First-principles data

cubic Pb₂NiTeO₆ in Fm-3m / r2SCAN+U / field gradient Vzz (Pb) -0.099 ×10²¹ V/m² / field gradient's asymmetry (Pb) 0.00 / field gradient Vzz (Ni) -0.112 ×10²¹ V/m² / field gradient's asymmetry (Ni) 0.00 / quadrupole coupling size (Ni) 0.439 MHz / highest NQR line (Ni) 0.220 MHz
PtCrTiO6 in P42nm / r2SCAN meta-GGA / field gradient Vzz (Cr) -6.79 ×10²¹ V/m² / field gradient's asymmetry (Cr) 0.41 / quadrupole coupling size (Cr) 24.6 MHz / highest NQR line (Cr) 12.6 MHz / field gradient Vzz (Ti) 2.02 ×10²¹ V/m² / field gradient's asymmetry (Ti) 0.22